DFT results

| compound | space group | system | functional | frequency ω at which the normalized cumulative κL of 100 nm grains reaches 50% [cm^-1] | frequency ω at which the normalized cumulative κL of 100 nm grains reaches 90% [cm^-1] |
|---|---|---|---|---|---|
| orthorhombic CuO2Rb | #63 | at a temperature of 300 K | r2SCAN meta-GGA | 161 | 338 |
| RbLaSeS | R3m | at 300 K | r2SCAN+rVV10 | 57 | 104 |
| monoclinic CeO3Rb2 | #12 | at a temperature of 300 K | r2SCAN meta-GGA | 80 | 288 |
| Na2ZnGeO4 | Pc | at 600 K | r2SCAN meta-GGA | 60 | 171 |
| tetragonal Al2Te5 | #87 | at a temperature of 600 K | r2SCAN+rVV10 | 39 | 112 |
| defect chalcopyrite cadmium gallium telluride | - | at a temperature of 600 K | r2SCAN+rVV10 | 32 | 65 |
| cubic Be5Pt | #216 | at a temperature of 300 K | r2SCAN meta-GGA | 122 | 510 |
| orthorhombic O9P2SrV2 | #62 | at a temperature of 300 K | r2SCAN+U | 81 | 343 |
| monoclinic As2Ba2Ge | #14 | at a temperature of 300 K | r2SCAN+rVV10 | 40 | 86 |
| triclinic BaMn2O14P4 | #2 | at a temperature of 600 K | r2SCAN+U | 85 | 507 |
| triclinic F5O7V4 | #1 | at a temperature of 600 K | r2SCAN+U | 97 | 423 |
| RbLaS2 | R-3m | at 300 K | r2SCAN+rVV10 | 60 | 116 |
| tetragonal Al2HgS4 | #82 | at a temperature of 300 K | r2SCAN meta-GGA | 87 | 161 |
| orthorhombic mercury hydroxyfluoride (Hg(OH)F) | #19 | at a temperature of 300 K | r2SCAN meta-GGA | 40 | 121 |
| trigonal CoGeO6Te | #163 | at a temperature of 300 K | r2SCAN+U | 105 | 279 |
| AgZnPS4 | I-4 | at 600 K | r2SCAN meta-GGA | 32 | 96 |
| monoclinic FPtTe2 | #12 | at a temperature of 300 K | r2SCAN+rVV10 | 54 | 96 |
| SrLa2HfO6 | R3 | at 600 K | r2SCAN meta-GGA | 52 | 148 |
| monoclinic Mg5O6Zn | #12 | at a temperature of 600 K | r2SCAN meta-GGA | 195 | 455 |
| monoclinic AgBaO3Y | #11 | at a temperature of 300 K | r2SCAN meta-GGA | 59 | 214 |
| monoclinic O6Ti2Zr | #8 | at a temperature of 300 K | r2SCAN meta-GGA | 102 | 440 |
| BaCaAgBi | F-43m | at 300 K | r2SCAN+rVV10 | 33 | 103 |
| GaAlSbAs | R3m | at 600 K | r2SCAN+rVV10 | 67 | 113 |
| tetragonal BaBe4Li2O6 | #130 | at a temperature of 300 K | r2SCAN meta-GGA | 86 | 407 |